Simulation summary

With DFT (LDA), we obtain for Ca₄TaSbN₆ (space group C2, No. 5) a calculated VBM–CBM gap of 1.33 eV.
With DFT (r2SCAN), we obtain for K₂CeSi₆O₁₅ (space group C2/c, No. 15) a calculated VBM–CBM gap of 2.63 eV.